Simulation summary

- Pb1 S1 Se2 Zn2 (P3̄m1, trigonal): PET-OMAD-S (machine-learned potential) volume of the unit cell (Z = 1) 122.4 Å³, volume per atom 20.40 Å³
- Co1 Fe3 Mn1 (Cm, monoclinic): DFT (PBEsol) (remark: doubtful) volume of the unit cell 100.4 Å³, number of atoms in the cell 10
- Cu13 Se16 Ti5 (I4̄, tetragonal): r2SCAN+rVV10 volume of the unit cell 1417 Å³, number of atoms in the cell 68
- GeSi5 (Pm): Tersoff (force field) volume of the unit cell (12 atoms) 245.2 Å³
- FeGeOS (P4/nmm): r2SCAN+rVV10 volume of the unit cell (8 atoms) 151.7 Å³, volume per atom 18.96 Å³
- Ta1 W7 (P4/mmm, tetragonal): optB86b-vdW volume of the unit cell 128.6 Å³, number of formula units Z 1, volume per atom 16.07 Å³
- Nb3C2 (Cmcm): HISS volume of the unit cell 246.0 Å³, number of formula units Z 4, volume per atom 12.30 Å³
- CrCl2 (Pnnm): BEEF-vdW volume of the unit cell (6 atoms) 153.8 Å³
- Ga1 O3 Si1 (P1, triclinic): r2SCAN meta-GGA volume of the unit cell 297.6 Å³, number of atoms in the cell 20
- Sc4GeSe3 (P2/c): DFT (PBEsol) volume of the unit cell (16 atoms) 318.7 Å³
- hafnium germanate (HfGeO₄) (Cmmm, orthorhombic): BEEF-vdW volume of the unit cell 135.8 Å³, number of atoms in the cell 12
- Ag1 Au6 Cu1 Sn6 (R3, rhombohedral): r2SCAN+SOC volume of the unit cell (hexagonal axes, 42 atoms) 951.3 Å³
- Al1 Mn1 Rh2 (Fm3̄m, cubic): r2SCAN meta-GGA volume of the unit cell 217.4 Å³, number of formula units Z 4
- Cr2 Pd1 Te4 (C2/m, monoclinic): r2SCAN meta-GGA (remark: not the ground state) volume of the unit cell (14 atoms) 340.0 Å³
- gamma-phosphorus(V) nitride (Imm2, orthorhombic): PET-OMat-S (machine-learned potential) volume of the unit cell 154.8 Å³, number of formula units Z 2
- C5 Cr1 Si3 W1 (P3m1, trigonal): r2SCAN meta-GGA volume of the unit cell (10 atoms) 111.2 Å³
- Fe1 Nb1 O6 Rh1 (P4₂nm, tetragonal): r2SCAN+U volume of the unit cell (18 atoms) 196.9 Å³, volume per atom 10.94 Å³
- Ir2 Pt1 Rh3 Ti2 (Fmmm, orthorhombic): HSE06 hybrid DFT volume of the unit cell (Z = 4) 448.3 Å³, volume per atom 14.01 Å³
- O3 Ta2 Ti1 (P4/mmm, tetragonal): r2SCAN meta-GGA volume of the unit cell (6 atoms) 72.00 Å³, volume per atom 12.00 Å³
- Ba1 Ca3 F8 (Pm3̄m, cubic): r2SCAN meta-GGA volume of the unit cell 179.8 Å³, number of formula units Z 1, volume per atom 14.98 Å³
- Pd1 Ta1 V4 (Cmmm, orthorhombic): MACE-MPA-0 (machine-learned potential) volume of the unit cell 175.7 Å³, number of formula units Z 2
- MnS (I-4m2): DFT (PBE) volume of the unit cell (Z = 2) 82.58 Å³
- Nb1 Pt1 Se2 Te2 (P2/m, monoclinic): rev-vdW-DF2 volume of the unit cell (6 atoms) 151.1 Å³, volume per atom 25.18 Å³
- Cr1 Ir6 Mo1 (P4/mmm, tetragonal): DFT (PBEsol) volume of the unit cell (Z = 1) 111.4 Å³
- Ir1 Ta3 Zr2 (P6₃/mmc, hexagonal): r2SCAN meta-GGA volume of the unit cell (12 atoms) 232.0 Å³, volume per atom 19.33 Å³
- Br7 Cs3 Sn2 (I4/mmm, tetragonal): r2SCAN+rVV10 volume of the unit cell (24 atoms) 972.0 Å³, volume per atom 40.50 Å³
- Ga1 La3 Zn2 (Cmmm, orthorhombic): DFT (PBEsol) volume of the unit cell (Z = 2) 303.0 Å³
- MoP (P63/mmc): DFT (PBE) volume of the unit cell 58.10 Å³, number of atoms in the cell 4
- Mo2 N3 Ti2 (I4/mmm, tetragonal): r2SCAN meta-GGA volume of the unit cell 150.2 Å³, number of formula units Z 2
- Al2 As5 Ga1 In3 P1 (Cm, monoclinic): HSE06 hybrid DFT volume of the unit cell 600.0 Å³, number of formula units Z 2, volume per atom 25.00 Å³
- N1 Nb1 Ru1 (P4/nmm, tetragonal): r2SCAN meta-GGA volume of the unit cell 71.88 Å³, number of formula units Z 2
- Gd1 O9 Ta3 (C2/c, monoclinic): r2SCAN+rVV10 volume of the unit cell 1048 Å³, number of atoms in the cell 52